DFT results

InAs0.8125P0.1875/In0.0625Al0.3125Ga0.625Sb on GaSb(001)
functional: HSE06 with spin–orbit coupling
electron barrier from InAs0.8125P0.1875 into In0.0625Al0.3125Ga0.625Sb: 1.057 eV
hole barrier from InAs0.8125P0.1875 into In0.0625Al0.3125Ga0.625Sb: -0.505 eV
calculated bandgap of InAs0.8125P0.1875: 0.393 eV
calculated bandgap of In0.0625Al0.3125Ga0.625Sb: 0.945 eV